DFT results

Calculations on LiIO<sub>3</sub> (space group P4<sub>2</sub>/n, no. 86) with r²SCAN shifted to the HSE06 gap yield a lowest photon energy with direct absorption coefficient α<sub>dir</sub> ≥ 1 μm⁻¹ of 5.32 eV, a calculated optical absorption onset relative to E<sub>g</sub> of 0.12 eV, a lowest photon energy with direct absorption coefficient α<sub>dir</sub> ≥ 10 μm⁻¹ of 5.49 eV, a direct-transition absorption coefficient α(589 nm) of 0.00 per μm and a maximum theoretical PV efficiency for a 0.5-micrometer-thick absorber (direct absorption only) of 0.0 %. With r²SCAN+rVV10 shifted to the HSE06 gap, we obtain for AlLaBaS<sub>4</sub> (space group P2<sub>1</sub>/m, no. 11) a lowest photon energy with direct absorption coefficient α<sub>dir</sub> ≥ 1 μm⁻¹ of 3.51 eV, a calculated optical absorption onset relative to E<sub>g</sub> of 0.90 eV, a lowest photon energy with direct absorption coefficient α<sub>dir</sub> ≥ 10 μm⁻¹ of 4.08 eV, a direct-transition absorption coefficient α(589 nm) of 0.00 per μm and a maximum theoretical PV efficiency for a 0.5-micrometer-thick absorber (direct absorption only) of 1.9 %.